DFT results

| crystal | symmetry | method | remark | result |
|---|---|---|---|---|
| Mg2Ir2B | Cmmm, No. 65 | r2SCAN | elastically unstable | elastic stiffness C11 312 GPa; elastic stiffness C12 75.6 GPa; elastic stiffness C13 71.7 GPa; elastic stiffness C22 226 GPa; elastic stiffness C23 68.3 GPa; elastic stiffness C33 353 GPa |
| Co2B | Pnma, No. 62 | r2SCAN | - | d ln M/d ln V 2.40; bulk modulus −V(∂P/∂V) 246 GPa |
| NdCrGe3 | P63/mmc, No. 194 | r2SCAN | - | average Bader volume of Nd 19.6 Å3; average Bader volume of Cr 12.1 Å3; average Bader volume of Ge 21.6 Å3 |
| FeBON | P4/nmm, No. 129 | r2SCAN | has imaginary modes; without LO-TO splitting | highest Γ-point phonon frequency 1168 cm-1 |